Computed values

| Crystal | Space group | Case | Method | Remark | Result |
|---|---|---|---|---|---|
| InGaF6 | R-3, rhombohedral | - | r2SCAN+rVV10 | - | density ρ 4.98 g/cm3; formation energy ΔEcp relative to the most competing phases -3 meV/atom; E_coh per atom 4.27 eV/atom |
| Zr2Ni2GaBi | I-42d, tetragonal | - | r²SCAN | - | √⟨u²⟩ per Cartesian component for Zr at 0 K 0.035 Å; √⟨u²⟩ per Cartesian component for Ni at 0 K 0.040 Å; √⟨u²⟩ per Cartesian component for Ga at 0 K 0.040 Å; √⟨u²⟩ per Cartesian component for Bi at 0 K 0.028 Å |
| rhombohedral SrCN2(01-12) on a 4H-CdBr2(0001) [4H polytype] substrate | - | - | r2SCAN+rVV10 | - | work of separation (WoS) 0.236 J/m2; shortest distance across the interface 3.33 Å; interface dipole Δ 0.0915 eV |
| BaSrMgSb2 | Cmc21 | holes | r2SCAN + spin-orbit coupling | The undoped crystal's own electrons and holes change the coefficient by 10 μV/K or more up to 10¹⁸ per cm³ at 900 K, and the second set's often at heavier doping and lower temperature too. Those values hang on the gap, and on giving electrons and holes the same relaxation time. r2SCAN usually makes a gap too narrow. HSE06 gives these bands a gap of 0.86 eV | (S²σ/τ)_max at T = 300 K 4.1 ×10¹⁰ W/(m K² s); (S²σ/τ)_max at T = 600 K 12 ×10¹⁰ W/(m K² s); (S²σ/τ)_max at T = 900 K 20 ×10¹⁰ W/(m K² s) |
| Sc3Fe4Ge2Si2 | Immm, orthorhombic | - | r²SCAN | - | Ge 4p PDOS per atom integrated over occupied states 3.3; centroid of the occupied Ge 4p PDOS (EF = 0) -2.95 eV; Si 3p PDOS per atom integrated over occupied states 3.3; centroid of the occupied Si 3p PDOS (EF = 0) -3.57 eV |
| Fe5Ti3O12 | P1 | - | HSE06 | - | magnitude of the largest Fe magnetic moment within atomic spheres 3.97 μ_B; magnitude of the largest O magnetic moment within atomic spheres 0.12 μ_B |
| FeAl3N4 | P3m1, trigonal | - | r²SCAN | - | shear modulus of elasticity 109 GPa; modulus of elasticity 278 GPa |
| Rb2TiBr6 | Fm-3m | (111) surface, ending in RbBr3 over Ti | r2SCAN+rVV10 | - | γ_surf 0.2 J/m2 |
| La2RuAg | P2/m | - | r²SCAN | - | ε2 at 0.5 eV excluding the intraband (Drude) term 27; ε2 at 0.75 eV excluding the intraband (Drude) term 27; ε2 at 1 eV excluding the intraband (Drude) term 22; ε2 at 1.25 eV excluding the intraband (Drude) term 27; ε2 at 1.5 eV excluding the intraband (Drude) term 31; ε2 at 2 eV excluding the intraband (Drude) term 25 |
| Ba2Ir3O10 | C2/m, monoclinic | - | r²SCAN | - | ⟨q_Bader⟩(Ba) 1.66 e; ⟨q_Bader⟩(Ir) 2.11 e; ⟨q_Bader⟩(O) -0.97 e |
| InSbSe | Pm, monoclinic | at T = 300 K | r2SCAN+rVV10 | - | median mean free path of heat-carrying phonons 36 nm; median vg of heat-carrying phonons 1.3 km/s; median heat-carrier lifetime 28 ps |
| Pnma PtSi(100) on Pmn21 Cu2ZnSiS4(010) | - | - | r2SCAN+rVV10 | this method failed a lab check: work of separation | work of separation (WoS) 1.30 J/m2 |